Computed values

Ga$_{3}$Fe (P4$_{2}$/mnm, tetragonal) was studied in MACE-MPA-0 (machine-learned potential), where its volume of the unit cell equals 253.4 Å³, its number of formula units Z equals 4 and its volume per atom equals 15.83 Å³. Within GGA-PBEsol, Al$_{2}$MgS$_{4}$ (P$\bar{4}$2m, tetragonal) is found to have a volume of the unit cell of 150.1 Å³, a number of formula units Z of 1 and a volume per atom of 21.45 Å³. In$_{2}$GaLi$_{3}$O$_{6}$ (C2/m, monoclinic) was studied in PBE+D3(BJ), where its volume of the unit cell (Z = 2) equals 247.1 Å³ and its volume per atom equals 10.29 Å³. Within GGA-PBE, RuSr$_{2}$Si$_{3}$ (Fmmm, orthorhombic) is found to have a volume of the unit cell of 1129 Å³ and a number of formula units Z of 8. VWSi (F-43m) was studied in GGA-PBEsol, where its volume of the unit cell equals 199.9 Å³ and its number of formula units Z equals 4. CuMgO2 (Pmma) was studied in r²SCAN, where its volume of the unit cell equals 75.44 Å³ and its number of atoms in the cell equals 8. Within r²SCAN, SnInTlMgS$_{4}$ (I222, orthorhombic) is found to have a volume of the unit cell of 406.6 Å³ and a number of formula units Z of 2. rock-salt InN (Fm-3m) was studied in GGA-PBE, where its volume of the unit cell equals 103.8 Å³, its number of formula units Z equals 4 and its volume per atom equals 12.98 Å³.